First-principles data

HSE06 gives PbSnTe2 [Amm2, orthorhombic] a calculated VBM–CBM gap of 0.58 eV.
mTASK predicts that Lu2Te3 [P2_1/m, monoclinic] has a calculated VBM–CBM gap of 1.87 eV.
r2SCAN predicts that Rh2S3Sn3 [R-3, rhombohedral] has a calculated VBM–CBM gap of 0.67 eV.
PBEsol+DMFT predicts that Ni3PtSr2 [R-3m, rhombohedral] (in the unit cell of Sr2PtPd3) has a calculated VBM–CBM gap of 0.00 eV.
r2SCAN+rVV10 gives BaGa2Sr2 [Cmc2_1, orthorhombic] a calculated VBM–CBM gap of 0.00 eV.
HSE06 predicts that Na5TbW4O16 [I41/a] (remark: 4f levels left out) has a calculated VBM–CBM gap of 6.20 eV.
HSE06 gives ordered Rb0.5K0.5CaSb [P4mm, tetragonal] a calculated VBM–CBM gap of 2.18 eV.
RS-DDH gives O6SnTa2 [C2/c, monoclinic] a calculated VBM–CBM gap of 3.43 eV.
HSE06 gives Cu3Pt4 [I4/mmm, tetragonal] a calculated VBM–CBM gap of 0.00 eV.
HSE06 gives Ge8InRb7Te12 [R3, rhombohedral] a calculated VBM–CBM gap of 1.95 eV.
B3LYP gives C10H7Bi3 [P-1] (on the lattice of C10H7Sb3) (remark: doubtful: the k-mesh, or the interpolation on it, may be too coarse) a calculated VBM–CBM gap of 1.40 eV.
HSE06 gives K2(H6TeO6)(NO3)2·2H2O [P2_1/c, monoclinic] a calculated VBM–CBM gap of 5.30 eV.
HSE06 gives AgC2Rb [P4/mmm, tetragonal] a calculated VBM–CBM gap of 3.61 eV.
DD-r2SCANH predicts that Ba2SrH3O3Br3 [R3] (-1% uniaxial strain along [11-20]) has a calculated VBM–CBM gap of 7.15 eV.
HSE06 gives ordered Hf0.25Zr0.75Ag2 [Immm, orthorhombic] (in the unit cell of HfZr3Pd8) a calculated VBM–CBM gap of 0.00 eV.
r2SCAN predicts that C6H18Cr2N12 [R-3, rhombohedral] has a calculated VBM–CBM gap of 2.91 eV.